formula & space group & functional & remark & result \\
\hline
BaTe2 (barium telluride) & I4/mcm & DFT-r2SCAN & - & valence band edge slope dE_v/dT at 300 K with fixed lattice parameters -0.01 meV/K; ZPR_v at fixed lattice constants 12 meV; VBM renormalization at 300 K without thermal expansion 8 meV \\
Ba2InTaO6 & Fm-3m & DFT-r2SCAN & - & temperature coefficient of the conduction band edge at 300 K (fixed lattice) -0.45 meV/K; zero-point shift ΔE_CBM excluding lattice expansion -330 meV; fixed-lattice ΔE_CBM(300 K) -408 meV \\
MgO2 (magnesium oxide) & Pa-3 & DFT-r2SCAN & The zero-point shift is larger than 1.5 eV, far beyond any that we have tested, so it's doubtful & valence band edge slope dE_v/dT at 300 K with fixed lattice parameters 0.37 meV/K; ZPR_v at fixed lattice constants 437 meV; VBM renormalization at 300 K without thermal expansion 483 meV \\